SrPdP (P63/mmc) / r2SCAN meta-GGA / minimum optical phonon frequency ω_min at the Γ point (imaginary modes negative) 74.04 1/cm